Within r²SCAN, CCaMo2Si2 (space group P4/mmm) is found to have an E_hull of 69 meV per atom, an E_coh per atom of 5.38 eV per atom, a D(E_F) of 0.43 per eV per atom, a γ_band of 6.12 mJ/(mol K²) and a volumetric mass density of 5.24 g/cm³.
Within r²SCAN, Fe5GaHf6 (space group Immm) is found to have an E_hull of 104 meV per atom, an E_coh per atom of 5.53 eV per atom, a D(E_F) of 0.45 per eV per atom, a γ_band of 12.6 mJ/(mol K²), a volumetric mass density of 12.22 g/cm³ and a formation energy per atom including spin-orbit coupling of -0.185 eV per atom.
Within r²SCAN, Ge2LaRh2 (space group P4/nmm) is found to have an E_hull of 21 meV per atom, an E_coh per atom of 5.46 eV per atom, a D(E_F) of 0.57 per eV per atom, a γ_band of 6.75 mJ/(mol K²) and a volumetric mass density of 8.75 g/cm³.
La2NiPdZn4 (space group Amm2) was studied in r²SCAN, where its E_hull equals 6 meV per atom, its E_coh per atom equals 3.32 eV per atom, its D(E_F) equals 0.44 per eV per atom, its γ_band equals 8.32 mJ/(mol K²) and its volumetric mass density equals 7.59 g/cm³.
BaIrP (space group Cmce) was studied in r²SCAN, where its E_hull equals 0.0 meV per atom, its E_coh per atom equals 5.29 eV per atom, its D(E_F) equals 0.34 per eV per atom, its γ_band equals 2.43 mJ/(mol K²), its volumetric mass density equals 8.05 g/cm³ and its formation energy per atom including spin-orbit coupling equals -1.101 eV per atom.
Within r²SCAN, As4Ca2GaNi3 (space group P-4m2) is found to have an E_hull of 112 meV per atom, an E_coh per atom of 3.88 eV per atom, a D(E_F) of 0.45 per eV per atom, a γ_band of 10.6 mJ/(mol K²) and a volumetric mass density of 6.08 g/cm³.
Mg4Pd5Ga (space group P4/mmm) was studied in r²SCAN, where its E_hull equals 15 meV per atom, its E_coh per atom equals 3.72 eV per atom, its D(E_F) equals 0.37 per eV per atom, its γ_band equals 8.6 mJ/(mol K²) and its volumetric mass density equals 7.51 g/cm³.
As2C3N3Zr8 (space group P-3m1) was studied in r²SCAN, where its E_hull equals 97 meV per atom, its E_coh per atom equals 6.92 eV per atom, its D(E_F) equals 0.21 per eV per atom, its γ_band equals 8.0 mJ/(mol K²) and its volumetric mass density equals 6.95 g/cm³.